Calculated properties

Crystal; Space group; Case; Functional; Result
C12H10N4O2; P21/c; -; r2SCAN+rVV10; "band-gap shift per unit pressure -44.0 meV/GPa; calculated bandgap volume deformation potential αV 0.70 eV; calculated hydrostatic deformation potential of the lowest direct gap (dE/d ln V) 1.04 eV; bulk modulus 15.9 GPa"
ferroelectric lithium niobate; R3c; As_Nb defect; DD-RSH-CAM; "(4+/2+) level relative to the valence band maximum 2.19 eV; (4+/2+) level's depth below the conduction band minimum 4.02 eV; (2+/0) level relative to the valence band maximum 2.20 eV; (2+/0) level's depth below the conduction band minimum 4.00 eV; (0/2-) level relative to the valence band maximum 4.45 eV; (0/2-) level's depth below the conduction band minimum 1.76 eV"
hexagonal Ba3AlN3; P63/m; -; r²SCAN; calculated energy band gap 0.56 eV
tetragonal W3NiRh4; I4/mmm; -; r²SCAN; enthalpy of formation -0.15 eV/atom